Computed values

amorphous Se-Si (41 at.% Si, balance Se) was studied in r2SCAN+rVV10 (remark: a learned potential made the glass), where its electronic dielectric constant equals 5.39 and its static relative permittivity equals 7.01.
Within r2SCAN+rVV10, amorphous Si₂₇.₇Al₈.₈O₅₃.₄N₁₀.₂ (remark: a learned potential made the glass) is found to have an electronic dielectric constant of 2.60 and a static relative permittivity of 5.59.
amorphous Si₀.₅₈₁N₀.₄₁₉:H (26 at.% H, mass density 1.986 g cm⁻³) was studied in r2SCAN+rVV10 (remark: a learned potential made the glass), where its electronic dielectric constant equals 5.15 and its static relative permittivity equals 7.61.
amorphous In66Sn20Mg14 oxide was studied in r2SCAN+rVV10 (remark: a learned potential made the glass), where its electronic dielectric constant equals 4.33 and its static relative permittivity equals 15.8.
Within r2SCAN+rVV10, amorphous As48Sb14Se38 (remark: a learned potential made the glass) is found to have an electronic dielectric constant of 11.0 and a static relative permittivity of 19.0.
amorphous Al72La28 oxide was studied in r2SCAN+rVV10 (remark: a learned potential made the glass), where its electronic dielectric constant equals 3.27 and its static relative permittivity equals 13.3.
Within r2SCAN+rVV10, amorphous Si₂₄.₁B₁₄.₈O₄₂.₈N₁₈.₃ (remark: a learned potential made the glass; the cells have voids) is found to have an electronic dielectric constant of 2.59 and a static relative permittivity of 4.72.
Within r2SCAN+rVV10, amorphous Ge-Se-Te-S (28 at.% Se, 21 at.% Te and 19 at.% S, balance Ge) (remark: a learned potential made the glass) is found to have an electronic dielectric constant of 7.60 and a static relative permittivity of 11.5.
amorphous Se-Ge-P (15 at.% Ge and 12 at.% P, balance Se) was studied in r2SCAN+rVV10 (remark: a learned potential made the glass), where its electronic dielectric constant equals 7.09 and its static relative permittivity equals 10.1.
Within r2SCAN+rVV10, amorphous Si-La-O (cation ratio Si:La = 83:17) (remark: a learned potential made the glass) is found to have an electronic dielectric constant of 2.50 and a static relative permittivity of 6.24.
Within r2SCAN+rVV10, amorphous In-Si-O (cation ratio In:Si = 80:20) (remark: a learned potential made the glass) is found to have an electronic dielectric constant of 3.94 and a static relative permittivity of 13.8.
Within r2SCAN+rVV10, amorphous aluminum silicon barium oxide (Al₀.₇₃Si₀.₂₂Ba₀.₀₅O₁.₅₈₅) (remark: a learned potential made the glass) is found to have an electronic dielectric constant of 2.66 and a static relative permittivity of 8.10.